{"formula": "monoclinic nickel diphosphide", "xc": "r2SCAN+rVV10", "net moment per formula unit [μB]": 0.00}
{"formula": "tetragonal Ni8Ru", "sg": "I4/mmm, No. 139", "xc": "HLE17", "net magnetic moment [μB/formula unit]": 6.90}